{"formula": "LiBa4MnWTeO12", "sg": "P-3m1", "xc": "r2SCAN+U", "shear modulus G [GPa]": 39, "Young's modulus [GPa]": 102}
{"formula": "V₂CH₂", "sg": "No. 164", "xc": "DFT (PBEsol)", "shear modulus G [GPa]": 137, "Young's modulus [GPa]": 343}
{"formula": "Nb₂MoRh₉", "sg": "No. 123", "xc": "r2SCAN meta-GGA", "shear modulus G [GPa]": 161, "Young's modulus [GPa]": 405, "negative ratio of transverse to axial strain": 0.26, "mass per unit volume [g/cm³]": 11.7, "hydrostatic bulk modulus [GPa]": 280, "universal anisotropy index A^U": 0.27}
{"formula": "V₄O₉", "sg": "No. 12", "experiment": "V4O9 (orthorhombic, Pnma): density 3.77 g/cm³ (X-ray density)", "xc": "r2SCAN+U", "shear modulus G [GPa]": 36.5, "Young's modulus [GPa]": 89.9, "negative ratio of transverse to axial strain": 0.23, "mass per unit volume [g/cm³]": 3.29, "hydrostatic bulk modulus [GPa]": 45.5, "universal anisotropy index A^U": 1.4}